## LaMn3Cr4O12 (Im-3)
r²SCAN+U results
energy of antiparallel relative to parallel spins with identical cell and atomic positions: -3.1 meV per magnetic atom
Δ(E_AFM − E_FM) per +1% volumetric strain: 1.72 meV per magnetic atom
relative volume excess of the ferromagnetic state over the antiparallel spin state: 0.43 %
local moment size ratio m_FM/m_AFM: 1.02
unsigned change in the stabilisation energy of parallel over antiparallel spins under +1% volumetric strain: 1.72 meV per magnetic atom
magnitude of the critical volume strain for the energy crossover of the two magnetic orderings: 1.3 %

## PtS (No. 131), -2.25% strain along [001], no Poisson relaxation
revTPSS results
remark: doubtful
electron band mass: 0.31 mₑ

## Ag3BrCl2 (No. 139)
DFT-PBEsol results
electron band mass: 0.23 mₑ

## RuSbTcTi (No. 129)
PBEsol, at 300 K with vibrations results
vibrationally corrected PBEsol equilibrium volume at room temperature: 15.28 Å3/atom